DFT results

According to DFT-r2SCAN, Hf3O2 (R-3c) has an atomic volume of 13.9 A^3/atom.